DFT results

Compound & Space group & Method & Remark & Result \\
\hline
RbKAu2I4 & I222 & r2SCAN+rVV10 & - & magnetic moment per formula unit 0.00 μB \\
Hf2VSe6 & R-3 & r2SCAN+D3(BJ) & another spin order may be lower & total spin moment 1.17 μB/formula unit \\
RuIrBe2 & Fm-3m & DFT-r2SCAN & - & net magnetic moment 0.00 μB/formula unit \\
BaSn5S6 & Pmn2_1 & r2SCAN+rVV10 & - & total moment μ_tot 0.00 μB per formula unit \\
Fe7Pd & R-3m & SCAN+rVV10 & another spin order may be lower & net magnetic moment 19.65 μB/formula unit \\
Li2Tl2SiSe4 & Ibam & r2SCAN+rVV10 & - & total spin moment per formula unit 0.00 μB \\
MgPt2O4 & I41 & DFT-r2SCAN & - & total magnetic moment 0.00 μB per formula unit \\
ZnWO4 & I-4 & rev-vdW-DF2 & - & total spin moment 0.00 μB per formula unit \\
Mn2SnSiO6 & Cmmm & r2SCAN+U+rVV10 & - & magnetic moment per formula unit 0.00 μB \\
MgBe2N2 & P-3m1 & DFT-PBE & - & total spin moment 0.00 μB per formula unit \\
BiSc24In7S48 & R3 & r2SCANh & - & total moment μ_tot 0.00 μB per formula unit \\
La3Ni & Pnma & DFT-PBE & - & magnetic moment 0.00 μB per formula unit \\